Calculated properties

tetragonal NaAlVO₄ (I4̄) / MACE-MPA-0 (machine-learned potential) (remark: without LO-TO splitting) / highest optical phonon frequency at Γ 796 cm-1